Calculated properties

TaNbAsBi in Pc, No. 7 / r²SCAN / density of states within about 0.2 eV of the Fermi energy: 0.210 states/eV per atom